Simulation summary

Calculations on In_Ga at the ErAs(001)/GaAs(001) interface with As termination (areal density 1.56 × 10¹⁴ cm⁻²) with r²SCAN (remark: the Fermi level reaches a band edge; an idealized interface; this method failed its lab check on Si and Ge) yield an electron barrier height of 0.99 eV and a hole barrier height of -0.03 eV.

With r2SCAN+rVV10, we obtain for Sn2Te3 (R-3m, No. 166) a phonon mean-free-path at a normalised accumulated thermal conductivity of 0.5 at 300 K (Peierls–Boltzmann equation, r²SCAN) of 13.9 nm and a four-phonon scattering rate of heat-carrying phonons normalized to their total rate at 300 K (Boltzmann equation, r2SCAN functional) of 8.2 %.

With r²SCAN, we obtain for the (0001) facet of Mg2Au3Ga (P-3m1, No. 164) a surface energy per unit area of 0.8 J m-2.

Calculations on TlLiCa3O4 (Cm, No. 8) with r²SCAN yield a static k value of 20.

Calculations on Sr2Cu2ZrS5 (C2/m) with HSE yield a calculated VBM–CBM gap of 0.9 eV.

With r2SCAN+U, we obtain for Ag2NiRhF8 (P2/m, No. 10) a NN Ni–F separation of 1.92 Å, a NN Rh–F separation of 1.96 Å and a NN Ag–F separation of 2.23 Å.

With r²SCAN, we obtain for Nb5Ag (Cmmm) (+3% uniaxial strain along [100]) a longest Nb–neighbour distance in the first coordination sphere of 3.373 Å and a mean transverse normal strain of -0.934 %.

With r2SCAN+rVV10, we obtain for NaAsF6 (Fm-3m, No. 225) a calculated VBM–CBM gap of 6.5 eV.

With r2SCAN+rVV10, we obtain for C7H6Cl2N2S (P-1, No. 2) an EFG V_zz (S) of 21.6 ×10²¹ V/m², a sulfur electric field gradient (EFG) asymmetry parameter of 0.42, an absolute value of the nuclear quadrupole coupling constant of sulfur of 36.3 MHz and a highest ν_NQR(S) of 18.7 MHz.

Calculations on NiP2TeO8 (P21/m, No. 11) with r2SCAN+U yield an energy above hull (E_hull) of 48 meV/atom, a theoretical density of 4.30 g cm⁻³ and a formation energy per atom including spin-orbit coupling of -1.913 eV/atom.

With r2SCAN+rVV10, we obtain for Pbam Bi2Al4O9(001) on F-43m ZnS(110) a separation work of 0.274 J m-2, a shortest interatomic distance across the interface of 2.00 Å and an interfacial dipole of -1.86 eV.

Calculations on La6Co2Pt (P-31m, No. 162) with r2SCAN+rVV10 yield a DOS(E_F) of 0.91 per eV per atom.

Calculations on C14H16O8S (P21) with r2SCAN+rVV10 yield a formation enthalpy of -0.4 eV/atom.

Calculations on Rb2Hg(CO3)2 (C2/m, No. 12) with r²SCAN yield a conduction-band density-of-states effective mass of 1.8 mₑ, an effective density of states in the conduction band at 300 K of 6.2e+19 cm^-3, an energy offset of the second conduction band from the first of 3.01 eV, a valence-band hole effective mass of 1.7 mₑ, a m*_DOS,h of 6.4 mₑ and an effective valence band density of states (300 K) of 4.1e+20 cm^-3.

Calculations on an interstitial H atom in scheelite-type SrCrO4 with r2SCAN with HSE06 band edges yield a ZPL for capture of a valence-band hole (initial charge state 0) of 2.61 eV, an E_rel (h⁺ capture at q = 0) of 0.92 eV, a PL peak position for radiative hole capture by the 0 charge state of 1.68 eV and a luminescence band width at 300 K for capture of a hole by the defect with charge 0 of 0.67 eV.

Calculations on S-site N in SrSbS2F (P-1, No. 2) (Wyckoff 2i, x = 0.16, y = 0.38, z = 0.38, growth conditions giving the defect its lowest formation energy) with r2SCAN+rVV10 with HSE06 band edges yield a charge-state +1 formation energy (E_F at the VB maximum) of 1.70 eV, a charge-state 0 formation energy (E_F at the VB maximum) of 2.85 eV and a charge-state -1 formation energy (E_F at the VB maximum) of 4.01 eV.

With SCAN, we obtain for HfV2In (P4/mmm) (on the lattice of HfZr2In) a calculated VBM–CBM gap of 0.0 eV.

Calculations on Zn3PI3 (Pm, No. 6) with PET-MAD-S 1.6+D3(BJ) (machine-learned potential) yield a volume of 29 Å³ per atom.

Calculations on Ni2RhSi2 (C2/m, No. 12) with r²SCAN yield a resistivity × MFP, worst axis of 34.2 ×10⁻¹⁶ Ω m².

Calculations on Sc6SbSe3 (P21/m, No. 11) with r²SCAN yield an EFG V_zz (Sb) of -10.4 ×10²¹ V/m², an antimony electric field gradient (EFG) asymmetry parameter of 0.27, an absolute value of the nuclear quadrupole coupling constant of antimony of 137 MHz and a highest ν_NQR(Sb) of 40.4 MHz.

With r2SCAN+rVV10, we obtain for the (11-1) surface of Sr2ScNbO6 (P21/c) a surface energy per unit area of 1.4 J m-2.

Calculations on C2/m Hf2Te(001) deposited on P-3m1 Ge2Sb2Te5(0001) with r2SCAN+rVV10 with HSE06 band edges (remark: this method failed a lab check: a barrier's change between two metals on one substrate) yield a Schottky barrier Φ_n of -0.13 eV and a Schottky barrier Φ_p of 0.47 eV.

Calculations on KCeCl5 (C2/c, No. 15) with r2SCAN+rVV10 yield a centroid of the occupied Cl 3p PDOS (E_VBM = 0) of -1.20 eV.

With r²SCAN, we obtain for Al3NbO7 (Cmcm, No. 63) a lowest zone-center optical phonon frequency (negative if imaginary) of -163.2 cm-1, an orientationally averaged electronic relative permittivity ε_r,∞ of 3.751 and an orientationally averaged refractive index in the long-wavelength limit of 1.937.

Calculations on K4BeAs2 (R-3m, No. 166) with r2SCAN+rVV10 (remark: without LO-TO splitting) yield a highest optical phonon frequency at Γ of 796 cm-1.

With r2SCAN+rVV10 with HSE06 band edges, we obtain for Pm-3m LaMg(110) deposited on P63mc InN(11-20) (remark: this method failed a lab check: a barrier's change between two metals on one substrate) a Schottky barrier Φ_n of -0.80 eV and a Schottky barrier Φ_p of 1.49 eV.

With r2SCAN+rVV10 with HSE06 band edges, we obtain for a Se interstitial in Zr3Sn2Se8 (C2/m, No. 12) (at the allowed chemical potentials that minimize its formation energy) (remark: further charges may be stable) a midgap formation energy of 0.65 eV.

Calculations on In-site Mg in InGa2N3 (Cmc21, No. 36) with r2SCAN with HSE06 band edges yield a (0/-1) CTL above the VBM of 0.09 eV and a (0/-1) CTL below the CBM of 2.07 eV.

Calculations on K2CaNpSe4 (P2/m, No. 10) with r2SCAN+rVV10 shifted to the HSE06 gap yield a n at 589 nm along the indicatrix axis 35° from the crystallographic c axis of 2.27, a refractive index n_b at 589 nm of 2.51 and a refractive index at 589 nm in a direction 17° from the a axis of 2.54.

Calculations on the (30-31) facet of SrIn3 (P63/mmc, No. 194) with GGA-PBEsol yield an electron work function of 3.6 eV.

Calculations on KBa2O6At (R-3, No. 148) with HSE yield a lowest zone-center optical phonon frequency (negative if imaginary) of 47.10 cm-1.

Calculations on C-site Cl (next to 4 Hf, 1 Nb and 1 Ta) in Hf2TaNbC4 (I4/mmm, No. 139) (1/16 substitution) with MACE-MPA-0 (machine-learned potential) yield an energy of substitution of 2.0 eV.